RbPuP<sub>2</sub>S<sub>7</sub> (space group P2<sub>1</sub>/c) by r²SCAN => Rb 4p orbital occupancy per atom 6.0, band center ε_4p − E<sub>VBM</sub> of occupied Rb states -10.96 eV, Pu 6d orbital occupancy per atom 1.9, Pu 5f orbital occupancy per atom 5.3, band center ε_5f − E<sub>VBM</sub> of occupied Pu states -0.66 eV, P 3p orbital occupancy per atom 2.8
TiTa<sub>2</sub>Au (space group P4mm) by r²SCAN => ε′(633 nm) -2.1, optical dielectric constant (imaginary part, 633 nm) 19
Na4OIBr (space group I4mm) by r²SCAN => ΔE<sub>f</sub> -1.54 eV/atom
Mg7(PO4)2(OH)8 (space group P21/c) by r²SCAN => stiffness coefficient c<sub>44</sub> 53.2 GPa, stiffness coefficient c<sub>55</sub> 48.9 GPa, stiffness coefficient c<sub>66</sub> 65.3 GPa, stiffness coefficient c<sub>15</sub> -8.6 GPa, stiffness coefficient c<sub>25</sub> -8.7 GPa, stiffness coefficient c<sub>35</sub> -19.3 GPa